Simulation summary

When In0.3125Ga0.6875P/GaAs0.625P0.375 on Al0.6875Ga0.3125P(001) is calculated with HSE06 + spin-orbit coupling, the electron barrier from the first layer into the second is 0.063 eV, the hole barrier from the first layer into the second is -0.320 eV, the computed first layer's gap is 2.016 eV and the computed second layer's gap is 1.759 eV.